Computed values

Ag₂PS₃ (Imm2) | MACE-MPA-0 (machine-learned potential) | volume of the conventional unit cell (12 atoms) 260.7 Å³ | volume per atom 21.72 Å³
Cl₂Cu₂P₂W (Fmm2) | PBE+D3(BJ) | volume of the conventional unit cell (Z = 4) 595.1 Å³ | volume per atom 21.25 Å³